Formula & Symmetry & System & Method & Remark & Formation energy with Fermi level in mid gap [eV] \\
\hline
alpha-P3N5 & C2/c, monoclinic & N vacancy (V(N)), 8f (0.13, 0.36, 0.19), at equilibrium with the competing phases the host would decompose into & r2SCAN with HSE06 band edges & further charges may be stable & 2.24 \\
ordered ZnTe0.75Se0.25 & P-43m, cubic & Eu dopant on a Zn site (Eu(Zn)), at the allowed chemical potentials that minimize its formation energy & r2SCAN+rVV10 with HSE06 band edges & - & 1.86 \\
K5Y2Si4O13F & P21/m, monoclinic & P dopant on a Si site (P(Si)), crystallographic site 2e at (0.21, 0.25, 0.08), synthesis conditions most favoring the defect & r2SCAN with HSE06 band edges & - & 0.05 \\
ordered Cd0.2Zn0.8Se & I-4m2, tetragonal & Dy dopant on a Cd site (Dy(Cd)), at the allowed chemical potentials that minimize its formation energy & r2SCAN with HSE06 band edges & - & 0.75 \\